Simulation summary

1. CdBiSbO6 [P312, #149]: HSE06 volume of the unit cell (9 atoms) 121.4 Å³, volume per atom 13.49 Å³
2. AlSc4N5 [R-3m, #166]: PBE volume of the unit cell (hexagonal axes) 327.1 Å³, number of formula units Z 3
3. CuLaBaSi3 [Fmmm, #69]: r2SCAN volume of the unit cell 1111 Å³, number of atoms in the cell 48, volume per atom 23.15 Å³
4. 12R-NbMn3Ba4O12: r2SCAN volume of the unit cell (hexagonal axes) 798.0 Å³, number of formula units Z 3
5. Sc2GeTe [R3m, #160]: HISS volume of the unit cell (hexagonal axes) 282.7 Å³, number of formula units Z 3, volume per atom 23.56 Å³
6. AgMo [Pm-3m, #221]: r²SCAN+rVV10 volume of the unit cell (Z = 1) 32.53 Å³
7. Pb4Sb2O [I4/mmm, #139]: SevenNet-l3i5 (machine-learned potential) volume of the unit cell (Z = 2) 410.6 Å³, volume per atom 29.33 Å³
8. TaLaGe3 [P63/mmc, #194]: r2SCAN volume of the unit cell (Z = 2) 206.7 Å³, volume per atom 20.67 Å³
9. CoRh2 [P-3m1, #164]: r²SCAN+rVV10 volume of the unit cell 76.95 Å³, number of atoms in the cell 6
10. WNbCN [P3m1, #156]: SevenNet-0 (machine-learned potential) volume of the unit cell (4 atoms) 43.96 Å³
11. LiPtAuGa [F-43m]: PET-OMAD-S (machine-learned potential) volume of the unit cell (16 atoms) 238.0 Å³
12. Hf2S3Se [P3m1, #156]: PBE+D3(BJ) volume of the unit cell 133.8 Å³, number of formula units Z 1
13. RbMnI3 [P-1]: r²SCAN+U+rVV10 volume of the unit cell 436.4 Å³, number of atoms in the cell 10, volume per atom 43.64 Å³
14. Al2GaP3 [I-4m2, #119]: PBEsol volume of the unit cell 244.3 Å³, number of atoms in the cell 12
15. Ga2Cu2ZrSc [P-6m2, #187]: BEEF-vdW volume of the unit cell 101.8 Å³, number of formula units Z 1
16. corundum-type titanium(III) oxide [R-3c, #167]: rVV10 volume of the unit cell (hexagonal axes) 319.8 Å³, number of atoms in the cell 30, volume per atom 10.66 Å³